Simulation summary

AlTi2C MAX phase by r2SCAN+SOC -> unit cell volume 110.9 Å³, number of atoms in the cell 8, volume per atom 13.86 Å³